α-SnO [#129], two-dimensional (2D) nanosheet, thickness of 3 layers | LDA | cleavage energy: 0.51 J m⁻²
Na2TaNbS4 [P-6m2] | r2SCAN | net magnetic moment μ: 0.00 Bohr magnetons per atom
Fe3Rh [Pm-3m] | r2SCAN | enthalpy of formation: -0.16 eV/atom
PdNi(10-10) surface [#164], film 9.2 angstroms in thickness | PBEsol | calculated band gap: 0.00 eV